Calculated properties

## Cu6ScO8 (Fm-3m)
r2SCAN results
density: 4.90 g/cm³
energy above competing phases: 12 meV/atom
cohesive energy: 4.58 eV/atom
states at Fermi level: 0.10 per eV per atom

## Cs2NaBiO4 (I-4, No. 82), temperature: 300
PET-OMAD, anharmonic (SCPH), at 300 K (on a structure that the potential relaxed and DFT didn't) results
volume at 300 K by SCPH in a learned potential: 22.81 Å³ per atom

## CsAgF5 (P4/mmm)
HSE06 results
computed least direct gap: 1.31 eV

## ordered GaTe0.5Se0.5 (P63mc, No. 186), 2D form, 1 layer thick
PET-MAD-S 1.6+D3(BJ) (machine-learned potential) results
cleavage energy: 0.30 J/m²

## Li4H3Cl (Pm-3m, No. 221)
PBEsol results
elastic Debye temperature: 730.7 K

## HfZrTi2N4 (P4mm, No. 99)
SevenNet-0 (machine-learned potential) results
lowest optical phonon at the zone centre (negative if imaginary): 98.94 cm⁻¹

## Pt2InSn (P-6m2)
r2SCAN results
net moment: 0.00 μB per atom

## BaPt2(10-11) (P6/mmm, No. 191)
r²SCAN+rVV10 results
work function: 3.76 eV

## Cs6AcSc(AsO4)4 (C2/m, No. 12)
r2SCAN results
volume: 19.2 Å³ per atom

## Cs2MgCo2Se4 (P42/nnm)
r²SCAN+rVV10 results
largest altermagnetic splitting: 0.44 eV
mean altermagnetic splitting: 0.078 eV
lead of the best altermagnetic order over the best other: 0.0 meV per magnetic atom

## GaSb with 40% AlSb, doped with 10^19.87 cm⁻³ Be, grown at 700 °C with anion share 0.92 and 10^−3 bar of hydrogen, annealed at 350 °C
r²SCAN results
log10 of the holes per cm³: 19.87
acceptor level: 0.0177 eV
log10 of the solubility per cm³: 20.50
supersaturation: -0.345 eV

## NaMgBO3 (C2/c, No. 15)
PBEsol results
density: 2.94 g/cm³